{"formula": "RaAgAmS3", "sg": "C2/m", "xc": "r²SCAN+rVV10", "mean Bader charge (Ag) [e]": 0.39, "mean Bader charge (Ra) [e]": 1.50, "mean Bader charge (Am) [e]": 1.73, "mean Bader charge (S) [e]": -1.20}
{"formula": "zinc-blende silver(I) iodide", "case": "hole transport", "xc": "HSE06 + spin-orbit coupling", "Seebeck coefficient at 900 K (doping 1e+18 per cm³) [μV/K]": 654, "Seebeck coefficient at 900 K (doping 1e+19 per cm³) [μV/K]": 456, "Seebeck coefficient at 900 K (doping 1e+20 per cm³) [μV/K]": 263, "Seebeck coefficient at 900 K (doping 1e+21 per cm³) [μV/K]": 106}
{"formula": "MoNb2N3", "sg": "P63/mmc", "xc": "DFT-PBEsol", "bulk modulus [GPa]": 350}
{"formula": "C3H5NO2SZn", "sg": "P212121", "xc": "r²SCAN+rVV10", "energy above hull [meV/atom]": 161, "cohesive energy [eV/atom]": 4.40, "density [g/cm³]": 2.53}
{"formula": "HfNCl", "sg": "R-3m", "xc": "r²SCAN+rVV10", "electrons per atom (filled shells, Hf 5d)": 2.0, "band centre from the valence band top (filled shells, Hf 5d) [eV]": -3.38, "electrons per atom (filled shells, N 2p)": 4.2, "band centre from the valence band top (filled shells, N 2p) [eV]": -2.59, "electrons per atom (filled shells, Cl 3p)": 5.4, "band centre from the valence band top (filled shells, Cl 3p) [eV]": -3.11}
{"formula": "Mg4O3F2", "sg": "C2/m", "xc": "PBEsol+D3", "theoretical smallest direct gap [eV]": 4.347}
{"formula": "ZrMn2S6", "sg": "P-3m1", "xc": "DFT-r2SCAN", "remark": "doubtful: it includes the strain energy of another functional's geometry", "energy of formation [eV per atom]": -1.1}
{"formula": "Pd8Cu2Au3", "sg": "P2/m", "xc": "DFT-r2SCAN", "energy of formation [eV per atom]": 0.0}
{"formula": "Nb6VGa", "sg": "Pm-3", "xc": "DFT-r2SCAN", "elastic constant (C11) [GPa]": 284, "elastic constant (C12) [GPa]": 116, "elastic constant (C44) [GPa]": 62.2}
{"formula": "monoclinic HfO2", "sg": "P21/c", "case": "Sn on Hf's site", "xc": "PBE0", "metastable transition level above valence band (0/-1) [eV]": 5.17, "metastable transition level above valence band (-1/-2) [eV]": 4.71}
{"formula": "Cs2KInCl4", "sg": "P2/m", "xc": "HLE16", "mean electronic relative permittivity": 2.313, "long-wavelength refractive index (mean over directions)": 1.521}
{"formula": "Fe5Ni4", "sg": "I4/mmm", "xc": "MS1", "density of states within about 0.4 eV of the Fermi level [states/eV per atom]": 0.688, "spin polarisation near the Fermi level [%]": -55.84, "largest spin moment on one atom [μB]": 2.905}
{"formula": "wurtzite-stannite Ag2ZnSiS4", "xc": "DFT-r2SCAN", "highest phonon frequency [cm-1]": 549, "highest longitudinal phonon frequency at gamma [cm-1]": 549, "mean phonon frequency [cm-1]": 216, "Debye temperature of the mean phonon frequency [K]": 414, "widest phonon gap [cm-1]": 76, "zero point energy [meV/atom]": 40.1}
{"formula": "indium(I) tetrafluoroborate", "sg": "Pnma", "xc": "DFT-r2SCAN", "mean on site force constant (In) [N/m]": 23, "mean on site force constant (B) [N/m]": 575, "mean on site force constant (F) [N/m]": 206}
{"formula": "Si5C3Ge2", "sg": "P3m1", "xc": "DFT-r2SCAN", "lattice constant a [Å]": 3.352, "lattice constant c [Å]": 14.36, "density [g/cm³]": 3.823, "mean distance to the nearest neighbour [Å]": 1.992}
{"formula": "BaSi2O5", "sg": "Pnma", "xc": "DFT-r2SCAN", "distance to the next valence band [eV]": 0.00}